DFT results

Task: estimate the r2SCAN result for tetragonal Y2Pt3ZnSn4 (P-4m2).
Answer: absorptive part of the interband relative permittivity at 0.5 eV 41, absorptive part of the interband relative permittivity at 0.75 eV 35, absorptive part of the interband relative permittivity at 1 eV 21, absorptive part of the interband relative permittivity at 1.25 eV 16, absorptive part of the interband relative permittivity at 1.5 eV 15 and absorptive part of the interband relative permittivity at 2 eV 17

Task: estimate the r2SCAN result for tetragonal Ru2NbGa (P4/mmm).
Answer: absorptive part of the interband relative permittivity at 0.5 eV 20, absorptive part of the interband relative permittivity at 0.75 eV 12, absorptive part of the interband relative permittivity at 1 eV 13, absorptive part of the interband relative permittivity at 1.25 eV 18, absorptive part of the interband relative permittivity at 1.5 eV 24 and absorptive part of the interband relative permittivity at 2 eV 31